DFT results

crystal, space group, system, experiment, method, remark, result
Y₂SrO₄, #62, -, "thermal conductivity = 7.6 W/(m K) (polycrystal, 300 K, 98.8% dense, laser flash)", Boltzmann equation in the hybrid HSE06, -, "relative coherence contribution to the lattice thermal conductivity at 300 K (BTE, HSE06) 12.01 %; ratio of the largest to the smallest principal lattice thermal conductivity at 300 K calculated with the HSE06 hybrid functional 2.57; phonon thermal conductivity κph at 300 K in the direction of poorest heat conduction, calculated with HSE06 2.60 W/mK; mean relative phonon linewidth at 300 K (HSE06) 2.6 %; direction-averaged lattice thermal conductivity κ_lat at 300 K from the HSE06 phonon BTE 4.02 W/mK"
V₂Ti₂O₇, #12, -, -, r2SCAN+U, -, formation energy per atom -2.86 eV per atom
BaZn₂Se₂O₆Cl₂, #166, -, -, r²SCAN, -, magnitude of the Zn quadrupole coupling constant 1.53 MHz; highest zero-field quadrupole resonance frequency of the Zn nuclei 0.460 MHz; selenium electric field gradient (Vzz) -34.5 ×10²¹ V/m²; (Vxx − Vyy)/Vzz at the Se site 0.00; chlorine electric field gradient (Vzz) 12.1 ×10²¹ V/m²; (Vxx − Vyy)/Vzz at the Cl site 0.00
ZnMg₂P₂, #156, -, -, r²SCAN, -, lowest optical phonon frequency at Γ (imaginary shown as negative) 121.4 cm⁻¹; phonon thermal conductivity κph in the plane normal to c at 300 K 2.377 W/mK; average κL at 300 K (isotopically pure) 2.064 W/mK
MoBaO₄, #63, -, "MoBaO4 (scheelite, I41/a): optical gap = 4.47 eV (powder, ball-milled 30 min at 850 rpm, crystallite size 27 nm, UV-Vis absorption)", r²SCAN, -, calculated minimum direct band gap 4.446 eV
Al₂CuAgSe₄, #121, n-type carriers, -, HSE06 + spin-orbit coupling, -, S at carrier concentration 1e+18 cm⁻³ and T = 300 K -268 μV K⁻¹; S at carrier concentration 1e+19 cm⁻³ and T = 300 K -102 μV K⁻¹; S at carrier concentration 1e+20 cm⁻³ and T = 300 K -27 μV K⁻¹
Li₂NaBP₂O₈, #2, -, -, r²SCAN, -, energy separation between the two highest valence bands 0.00 eV
TiCuAgTe₃, #12, -, -, r²SCAN, no self-trapped carrier was found, electron self-trapping energy 0.00 eV; EST (electron localised on a metal or metalloid) 0.00 eV